According to r²SCAN, La2Ag3In4Ga in P-4m2 has a reflectance at a wavelength of 450 nm of 53 %, a reflectance at a wavelength of 550 nm of 54 %, a reflectance at a wavelength of 633 nm of 55 % and a reflectance at a wavelength of 650 nm of 56 %. As measured, Tl (hcp, P63/mmc) has a work function of 3.76 eV (photoelectric). At the r2SCAN+rVV10 level, a (11-22)-oriented elemental thallium surface in P6₃/mmc shows an electron work function of 3.7 eV.